compound; space group; system; method; result
RuSbTe; P21; (010) surface, ending in Sb over Ru; DFT (r2SCAN); workfunction 4.71 eV
monoclinic LaMg11Al; C2/m; -; DFT (r2SCAN); "unscreened intraband plasma energy 4.29 eV; unscreened plasma energy (minimum over polarisation directions) 3.63 eV; lowest plasmon energy 11.10 eV; −ε1/ε2 at 633 nm 1.1; solar-weighted absorptance of an optically thick sample 24 %; light transmittance τv of a 10 nm layer 20 %"
monoclinic La3YO6; Cm; -; DFT (r2SCAN); "average high-frequency dielectric constant 4.384; direction-averaged n(0) 2.094"
trigonal KFePdF6; P312; -; r2SCAN+U shifted to the HSE06 gap; "refractive index in the long-wavelength limit 1.51; ion-clamped dielectric constant 2.29; RI at 589 nm 1.53; static electronic birefringence 0.063; birefringence Δn at 589 nm 0.073; Abbe no. 33"
tetragonal SrAu2Zn6; P4/mmm; -; DFT (r2SCAN); "mean Bader basin volume V_Bader of Sr 18.4 Å^3; mean Bader basin volume V_Bader of Au 26.5 Å^3; mean Bader basin volume V_Bader of Zn 15.2 Å^3"
ScGeNO2; Imma; on the lattice of ScTiNO2; DFT (r2SCAN); "absorption edge at α = 10 μm⁻¹ 2.798 eV; reflectance (589 nm) 22.31 %; RI at 589 nm 2.787; extinction coefficient at 589 nm 0.085; RI at 193 nm 2.163; extinction coefficient at 193 nm 1.488"
rhombohedral ZnNiFe4O8; R3m; -; r2SCAN+U; "mean Bader basin volume V_Bader of Zn 10.8 Å^3; mean Bader basin volume V_Bader of Ni 11.1 Å^3; mean Bader basin volume V_Bader of Fe 7.5 Å^3; mean Bader basin volume V_Bader of O 12.4 Å^3"
trigonal CuMnRhO6; P-31c; -; DFT (r2SCAN); net magnetization 0.00 μ_B/atom
orthorhombic Zn2InPN4; Pmn21; temp. 600 K; DFT (r2SCAN); "median phonon mean free path for heat conduction 160 nm; thermal-conductivity-weighted median phonon group velocity 3.5 km/s; median lifetime of heat-carrying phonons 34 ps"
orthorhombic CaLaPdAu; Amm2; -; DFT (r2SCAN); atomic volume 25.5 Å³/atom
rhombohedral Ca3CoIrO6(01-12) surface; R-3c; O-terminated, with CaCo beneath, from the bulk band edges; hybrid DFT (HSE06); E_vac − E_CBM 3.58 eV
monoclinic Cs3Bi2; C2/c; -; r2SCAN+rVV10; "abs(m_spin) on Bi (SOC) 0.00 Bohr magnetons; total spin mag. moment incl. SO coupling 0.00 μB per formula unit"